Simulation summary

1. Rb2UI2Br4 [C2/m]: HSE06 hybrid DFT computed band gap 2.9 eV
2. orthorhombic GeS [Pnma]: r²SCAN0 computed band gap 2.5 eV [experimental value: band gap = 1.6 eV]